First-principles data

Calculations on Ba2MnB6O12 in R-3 with r²SCAN+U yield a phonon cut-off frequency ν_max of 1540 cm^-1, an arithmetic mean of the phonon frequencies of 573 cm^-1, a Debye temperature from the mean lattice vibrational frequency of 1099 K, a largest gap in the vibrational density of states (VDOS) of 180 cm^-1, a ZPE of 106.6 meV/atom and a mass-specific isochoric heat capacity at 298 K of 0.537 J/(g K).

Calculations on BaSrS2 in R-3m with r²SCAN+rVV10 yield a phonon cut-off frequency ν_max of 276 cm^-1, a highest LO phonon frequency at Γ of 276 cm^-1, an arithmetic mean of the phonon frequencies of 147 cm^-1, a Debye temperature from the mean lattice vibrational frequency of 283 K, a largest gap in the vibrational density of states (VDOS) of 13 cm^-1 and a ZPE of 27.4 meV/atom.

With r²SCAN, we obtain for BaSrF2 in R-3m (remark: may be too low, without LO-TO splitting) a phonon cut-off frequency ν_max of 282 cm^-1.

Calculations on CaZnO2 in Pnma with r²SCAN yield a phonon cut-off frequency ν_max of 632 cm^-1, a highest LO phonon frequency at Γ of 632 cm^-1, an arithmetic mean of the phonon frequencies of 293 cm^-1, a Debye temperature from the mean lattice vibrational frequency of 563 K, a largest gap in the vibrational density of states (VDOS) of 0 cm^-1 and a ZPE of 54.6 meV/atom.

With r²SCAN, we obtain for FeNiAs in Pm (remark: has imaginary modes; may be too low, without LO-TO splitting) a phonon cut-off frequency ν_max of 314 cm^-1.

Calculations on BaNiMo2O8 in R-3 with r²SCAN+U yield a phonon cut-off frequency ν_max of 913 cm^-1, a highest LO phonon frequency at Γ of 909 cm^-1, an arithmetic mean of the phonon frequencies of 363 cm^-1, a Debye temperature from the mean lattice vibrational frequency of 697 K, a largest gap in the vibrational density of states (VDOS) of 381 cm^-1 and a ZPE of 67.6 meV/atom.

With r²SCAN, we obtain for Gd3FeAlS7 in P63 a phonon cut-off frequency ν_max of 492 cm^-1, a highest LO phonon frequency at Γ of 491 cm^-1, an arithmetic mean of the phonon frequencies of 203 cm^-1, a Debye temperature from the mean lattice vibrational frequency of 390 K, a largest gap in the vibrational density of states (VDOS) of 69 cm^-1 and a ZPE of 37.8 meV/atom.

Calculations on alpha-chromium tetrafluoride in P42/mnm with r²SCAN+U+rVV10 yield a phonon cut-off frequency ν_max of 844 cm^-1, a highest LO phonon frequency at Γ of 837 cm^-1, an arithmetic mean of the phonon frequencies of 338 cm^-1, a Debye temperature from the mean lattice vibrational frequency of 648 K, a largest gap in the vibrational density of states (VDOS) of 0 cm^-1 and a ZPE of 62.8 meV/atom.